Q: What does r²SCAN give for the (100) orthorhombic potassium difluorophosphate surface in Pnma (outermost layer half a layer of F, subsurface K)?
A: The Δz of surface F (positive away from the slab center) is 0.06 Å.

Task: estimate the r²SCAN+rVV10 result for tantalum nitride (10−10) (tungsten carbide type) covered by rhodium(001).
Answer: separation between the metal and substrate slabs 1.91 Å

Q: What does r²SCAN give for orthorhombic BaCuO3Y in Pnma?
A: The calculated smallest valence-to-conduction band separation at the same k-point is 2.31 eV.

Task: estimate the r²SCAN+D3(BJ) result for tetragonal CsKS in P4/nmm.
Answer: enthalpy of formation -1.33 eV atom⁻¹